First-principles data

monoclinic NpSn₂F₈ [C2/m] by r2SCAN+rVV10 shifted to the HSE06 gap => zero-frequency electronic refractive index 1.79, ε_∞ 3.19, refractive index n (λ = 589 nm) 1.82, static electronic birefringence 0.035, birefringence at a wavelength of 589 nm 0.042, Abbe number 34
CsLaMgBr6 [P-31c] by r2SCAN+rVV10 shifted to the HSE06 gap => zero-frequency electronic refractive index 1.70, ε_∞ 2.88, refractive index n (λ = 589 nm) 1.73, static electronic birefringence 0.022, birefringence at a wavelength of 589 nm 0.025, Abbe number 34
triclinic C₁₄H₁₆FN₅O₃ [P1̄] by r2SCAN+rVV10 shifted to the HSE06 gap => zero-frequency electronic refractive index 1.83, ε_∞ 3.35, refractive index n (λ = 589 nm) 1.92, static electronic birefringence 0.514, birefringence at a wavelength of 589 nm 0.646, Abbe number 11
β-La₂WO₆ by r2SCAN shifted to the HSE06 gap => zero-frequency electronic refractive index 2.14, ε_∞ 4.59, refractive index n (λ = 589 nm) 2.20, static electronic birefringence 0.033, birefringence at a wavelength of 589 nm 0.036, Abbe number 29
rhombohedral SrCaNF [R3m] by r2SCAN shifted to the HSE06 gap => zero-frequency electronic refractive index 2.07, ε_∞ 4.28, refractive index n (λ = 589 nm) 2.19, static electronic birefringence 0.058, birefringence at a wavelength of 589 nm 0.093, Abbe number 9.5
wendwilsonite (Ca₂Mg(AsO₄)₂·2H₂O) by r2SCAN shifted to the HSE06 gap => zero-frequency electronic refractive index 1.68, ε_∞ 2.84, refractive index n (λ = 589 nm) 1.70, static electronic birefringence 0.029, birefringence at a wavelength of 589 nm 0.030, Abbe number 61
BiTiSbO6 [P-31c] by r2SCAN shifted to the HSE06 gap => zero-frequency electronic refractive index 2.23, ε_∞ 4.97, refractive index n (λ = 589 nm) 2.32, static electronic birefringence 0.039, birefringence at a wavelength of 589 nm 0.032, Abbe number 19
Dy-BTC (C₉H₃DyO₆) by r2SCAN+rVV10 shifted to the HSE06 gap => zero-frequency electronic refractive index 1.51, ε_∞ 2.28, refractive index n (λ = 589 nm) 1.54, static electronic birefringence 0.083, birefringence at a wavelength of 589 nm 0.094, Abbe number 22
hexagonal W₂MoTe₆ [P6̄m2] by r2SCAN shifted to the HSE06 gap + SOC => zero-frequency electronic refractive index 3.75, ε_∞ 14.0, refractive index n (λ = 589 nm) 4.37, static electronic birefringence 0.839, birefringence at a wavelength of 589 nm 0.992, photon energy hν at the 1 per micron onset of direct absorption 1.17 eV
orthorhombic KOCN [Ima2] by r2SCAN shifted to the HSE06 gap => zero-frequency electronic refractive index 1.58, ε_∞ 2.51, refractive index n (λ = 589 nm) 1.60, static electronic birefringence 0.198, birefringence at a wavelength of 589 nm 0.209, Abbe number 54
orthorhombic Cs₂Hg₃Se₄ [Ibam] by r2SCAN+rVV10 shifted to the HSE06 gap => zero-frequency electronic refractive index 2.43, ε_∞ 5.91, refractive index n (λ = 589 nm) 2.66, static electronic birefringence 0.139, birefringence at a wavelength of 589 nm 0.126, photon energy hν at the 1 per micron onset of direct absorption 2.44 eV
orthorhombic K₂NaOCl [Amm2] by r2SCAN+rVV10 shifted to the HSE06 gap => zero-frequency electronic refractive index 1.60, ε_∞ 2.57, refractive index n (λ = 589 nm) 1.65, static electronic birefringence 0.010, birefringence at a wavelength of 589 nm 0.009, photon energy hν at the 1 per micron onset of direct absorption 2.77 eV